DFT results

Crystal, Space group, Functional, Remark, Total spin moment [μB/formula unit]
rhombohedral ZnFeInO4, "R3m, rhombohedral", r2SCAN+U, -, 0.00
TlCu2Se2, I4/mmm, r²SCAN, -, 0.00
rhombohedral Li2AlB2F2, "R3m, rhombohedral", PBE, -, 0.00
K2Hf3O6(O2), C2/m, HSE06, -, 0.00
PbHfSe3, Pnma, r2SCAN+rVV10, -, 0.00
monoclinic Ca2TiWO6, "P21/c, monoclinic", r2SCANh, -, 0.00
covellite CuS, -, revPBE+D3, -, 0.00
triclinic Co2NiPt7Cu6, "P1, triclinic", r²SCAN, another spin order may be lower, 6.20
hexagonal Ga2HfS4, "P63/mmc, hexagonal", r2SCAN+rVV10, -, 0.00
tetragonal Mg5InAs, "P4/mmm, tetragonal", r2SCAN+rVV10, -, 0.00
orthorhombic HfZrON2, "Ibca, orthorhombic", r²SCAN, -, 0.00
rhombohedral W2SiO6, "R3m, rhombohedral", r²SCAN, -, 0.00
TiWMoCo5, Amm2, TM, another spin order may be lower, 1.22
orthorhombic Mn3PtNi2, "Pmma, orthorhombic", HSEsol, another spin order may be lower, 14.00
CrThF6, P2/c, r2SCAN+rVV10, the magnetic order is undecided, 0.00
Ti4Rh3Pd, Pmma, r²SCAN, -, 0.00